First-principles data

1. t-HfO$_2$, Ni$_{Hf}$: HSE (remark: further charges may be stable) ε(2+/3+) − E$_v$ 1.21 eV, E$_c$ − ε(2+/3+) 5.16 eV, ε(-/2+) − E$_v$ 1.42 eV, E$_c$ − ε(-/2+) 4.95 eV